## AlTe (space group P-6m2, no. 187)
r2SCAN+rVV10 results
energy above the hull (EAH): 2 meV per atom
cohesive energy per atom: 3.56 eV per atom
density ρ: 4.10 g/cc
formation energy with SOC: -0.431 eV per atom

## BaMgB12 (space group Fm-3m, no. 225)
r²SCAN results
energy above the hull (EAH): 79 meV per atom
cohesive energy per atom: 5.83 eV per atom
density ρ: 3.29 g/cc

## LiTlCeBr6 (space group P-31c)
r2SCAN+rVV10 results
energy above the hull (EAH): 34 meV per atom
cohesive energy per atom: 3.48 eV per atom
density ρ: 4.56 g/cc
formation energy with SOC: -1.547 eV per atom

## Ca4S3Cl2 (space group C2/m, no. 12)
r2SCAN+rVV10 results
energy above the hull (EAH): 54 meV per atom
cohesive energy per atom: 4.84 eV per atom
density ρ: 2.38 g/cc

## Mg3MnN3 (space group Cmcm)
r²SCAN results
energy above the hull (EAH): 83 meV per atom
cohesive energy per atom: 4.03 eV per atom
density ρ: 3.50 g/cc

## Pb2ScSbO6 (space group C2/c)
r²SCAN results
energy above the hull (EAH): 22 meV per atom
cohesive energy per atom: 4.98 eV per atom
density ρ: 8.42 g/cc
formation energy with SOC: -1.985 eV per atom

## C17H14FIO2S (space group P-1, no. 2)
r2SCAN+rVV10 results
energy above the hull (EAH): 224 meV per atom
cohesive energy per atom: 4.99 eV per atom
density ρ: 1.90 g/cc
formation energy with SOC: -0.136 eV per atom

## Cs3KCu2P2 (space group Pm, no. 6)
r2SCAN+rVV10 results
energy above the hull (EAH): 13 meV per atom
cohesive energy per atom: 2.74 eV per atom
density ρ: 4.27 g/cc

## Cs6Au2H3Cl (space group C2/m)
r2SCAN+rVV10 results
energy above the hull (EAH): 26 meV per atom
cohesive energy per atom: 2.34 eV per atom
density ρ: 4.86 g/cc
formation energy with SOC: -0.607 eV per atom

## Ba2AlCrTe5 (space group Cmc21, no. 36)
r2SCAN+rVV10 results
energy above the hull (EAH): 55 meV per atom
cohesive energy per atom: 3.91 eV per atom
density ρ: 5.48 g/cc
formation energy with SOC: -1.181 eV per atom

## BaSb2 (space group Pc, no. 7)
r2SCAN+rVV10 results
energy above the hull (EAH): 48 meV per atom
cohesive energy per atom: 3.46 eV per atom
density ρ: 5.74 g/cc
formation energy with SOC: -0.858 eV per atom

## TlScCl4 (space group P2/c, no. 13)
r2SCAN+rVV10 results
energy above the hull (EAH): 47 meV per atom
cohesive energy per atom: 4.03 eV per atom
density ρ: 3.72 g/cc
formation energy with SOC: -2.026 eV per atom